formula	symmetry	case	functional	remark	result
SnS2	Fd-3m	-2.4% axial strain in the [001] direction	r2SCAN	-	E(ε) − E(0) 2.241 meV per atom; axial stress under uniaxial loading (tensile positive) -1.251 GPa
Mg3Pb4S7	R-3m	+2.25% axial strain in the [0001] direction	r2SCAN	-	E(ε) − E(0) 3.190 meV per atom; axial stress under uniaxial loading (tensile positive) 2.011 GPa
Au	Fm-3m	-2.4% axial strain in the [110] direction	r²SCAN+D3(BJ)	doubtful: the k-mesh, or the interpolation on it, may be too coarse	E(ε) − E(0) 0.968 meV per atom; axial stress under uniaxial loading (tensile positive) -2.902 GPa
ordered Si0.5Ge0.125Sn0.375	P2	+2.4% axial strain in the [001] direction	HSE06	-	E(ε) − E(0) 4.057 meV per atom; axial stress under uniaxial loading (tensile positive) 2.160 GPa
ordered BaSe0.25S0.5Te0.25	Pmmm	+1.5% [001] uniaxial strain, lateral dimensions fixed	N12	-	E(ε) − E(0) 1.385 meV per atom; axial stress under uniaxial loading (tensile positive) 0.948 GPa
InGaPSb	P2221	+1% biaxial strain in the (001) plane	SG4	-	E(ε) − E(0) 1.304 meV per atom; average in-plane stress (tensile positive) 0.824 GPa
B20 PtAl	P213	-0.8% biaxial strain parallel to (111)	EAM (force field)	-	E(ε) − E(0) 0.654 meV per atom; average in-plane stress (tensile positive) -0.895 GPa
φ-AgIn2	-	-4.5% biaxial strain parallel to (110)	r²SCAN+D4+SOC	doubtful	E(ε) − E(0) 17.96 meV per atom
Zn7Cu	Fmmm	biaxially strained by -4.5% in the (010) plane, cell otherwise fixed	SevenNet-l3i5 (machine-learned potential)	-	E(ε) − E(0) 36.80 meV per atom; average in-plane stress (tensile positive) -10.09 GPa
ordered Mg0.25Cd0.25Zn0.5Se0.5S0.5	C2	-0.75% biaxial strain parallel to (001)	r2SCAN	-	E(ε) − E(0) 0.687 meV per atom; average in-plane stress (tensile positive) -0.634 GPa
Mg3Pd4Ga2	P-3m1	-2.4% biaxial strain parallel to (0001)	HSE12	doubtful	E(ε) − E(0) 14.20 meV per atom
HP3-SiS2	-	shear strain of +1.2% between the [110] and [001] directions	PBEsol	-	E(ε) − E(0) 0.313 meV per atom; shearing stress 0.386 GPa
ScMnPt2	P4/mmm	-2.4% biaxial strain in the (001) plane	WC	doubtful	E(ε) − E(0) 15.31 meV per atom
Al6P5As	C222	+2.4% axial strain in the [010] direction	GFN1-xTB (tight binding)	-	E(ε) − E(0) 2.557 meV per atom; axial stress under uniaxial loading (tensile positive) 1.629 GPa
Cu2HgSnS4	I-42m	-0.8% axial strain in the [100] direction	PBEsol	-	E(ε) − E(0) 0.173 meV per atom; axial stress under uniaxial loading (tensile positive) -0.324 GPa
ZnSnBi2	I-42d	-1.5% axial strain in the [001] direction	PET-OMat-S (machine-learned potential)	-	E(ε) − E(0) 0.621 meV per atom; axial stress under uniaxial loading (tensile positive) -0.330 GPa
ordered Mg0.2Zn0.8S0.6Te0.4	Imm2	-2% axial strain in the [100] direction	PET-OMat-S (machine-learned potential)	-	E(ε) − E(0) 2.252 meV per atom; axial stress under uniaxial loading (tensile positive) -1.492 GPa
GaAl5P4As2	Cm	+2% biaxial strain in the (001) plane	GFN1-xTB (tight binding)	-	E(ε) − E(0) 6.074 meV per atom; average in-plane stress (tensile positive) 2.168 GPa
anti-ReO3 Cu3N	-	+0.75% biaxial strain parallel to (001)	PBEsol	-	E(ε) − E(0) 1.413 meV per atom; average in-plane stress (tensile positive) 2.244 GPa
W2S3Te	P3m1	+2% uniaxial strain along [11-20]	r²SCAN+rVV10	-	E(ε) − E(0) 4.977 meV per atom; axial stress under uniaxial loading (tensile positive) 3.949 GPa
T′-La2CuO4	I4/mmm	+3% biaxial strain in the (110) plane, other dimensions held	PET-MAD-S 1.6 (machine-learned potential)	-	E(ε) − E(0) 23.16 meV per atom; average in-plane stress (tensile positive) 8.242 GPa
Ir2Pd2CoNi3Si4	Fmm2	shear strain of +1.5% between the [010] and [100] directions	SevenNet-l3i5 (machine-learned potential)	-	E(ε) − E(0) 0.832 meV per atom; shearing stress 1.388 GPa
InGeTe3	P-31m	+1% biaxial strain parallel to (0001)	r²SCAN+rVV10	-	E(ε) − E(0) 1.760 meV per atom; average in-plane stress (tensile positive) 0.926 GPa
SiTe2	Ibam	-1.5% biaxial strain parallel to (001)	rVV10	-	E(ε) − E(0) 1.644 meV per atom; average in-plane stress (tensile positive) -0.551 GPa
ordered Mg0.5Zn0.5Te	Pmc21	+1.2% biaxial strain parallel to (100)	r2SCAN	-	E(ε) − E(0) 2.176 meV per atom; average in-plane stress (tensile positive) 0.928 GPa
TaNiGa	F-43m	-1% biaxial strain parallel to (001)	optB88-vdW	-	E(ε) − E(0) 2.969 meV per atom; average in-plane stress (tensile positive) -3.021 GPa
MnP-type PtSi	-	+2% axial strain in the [001] direction	MACE-MPA-0 (machine-learned potential)	-	E(ε) − E(0) 3.299 meV per atom; axial stress under uniaxial loading (tensile positive) 3.510 GPa
Cu2CdGeTe4	I-4	-4.5% biaxial strain parallel to (001)	SevenNet-l3i5 (machine-learned potential)	-	E(ε) − E(0) 17.99 meV per atom; average in-plane stress (tensile positive) -2.215 GPa
BiTeF	P3m1	-0.8% axial strain in the [11-20] direction	LDA	doubtful: it relaxed to a cell whose proportions differ from the given one's by over 8%	E(ε) − E(0) 0.298 meV per atom; axial stress under uniaxial loading (tensile positive) -0.517 GPa
D019 WCo3	P63/mmc	+1.2% biaxial strain parallel to (0001)	EAM (force field)	-	E(ε) − E(0) 4.157 meV per atom; average in-plane stress (tensile positive) 4.430 GPa
triple perovskite Ba3CoNb2O9	-	shear strain of +6.75% between the [0001] and [11-20] directions	PET-OMat-S (machine-learned potential)	-	E(ε) − E(0) 10.87 meV per atom; shearing stress 3.705 GPa
ordered Li2Si0.5Ge0.5S3	Cm	biaxially strained by +3% in the (001) plane, cell otherwise fixed	PBEsol	-	E(ε) − E(0) 8.455 meV per atom; average in-plane stress (tensile positive) 2.325 GPa